DFT results

Formula & Space group & Functional & Result \\
\hline
Hg3PbS4 & I-42m & r²SCAN0+SOC & volume of the conventional unit cell 439.0 Å³; number of atoms in the cell 16 \\
GaW2C & R3m & rMS-RPBEl & volume of the conventional unit cell (hexagonal axes, 12 atoms) 157.3 Å³ \\
Mo3As2P & P-62c & r²SCAN+rVV10 & volume of the conventional unit cell (Z = 2) 186.1 Å³ \\
Si4Ge3C & P-43m & TM & volume of the conventional unit cell 141.9 Å³; number of atoms in the cell 8 \\
Y3Te2Se & I4/mmm & DFT (PBEsol) & volume of the conventional unit cell 318.5 Å³; number of formula units Z 2 \\
NiInLa2B2N2 & P-4m2 & DFT (PBEsol) & volume of the conventional unit cell (8 atoms) 113.6 Å³; volume per atom 14.20 Å³ \\
AuCaSrSb & F-43m & N12 & volume of the conventional unit cell (Z = 4) 440.4 Å³ \\
Pb2ZrSnO6 & R3m & DFT-LDA & volume of the conventional unit cell (hexagonal axes) 411.3 Å³; number of formula units Z 3 \\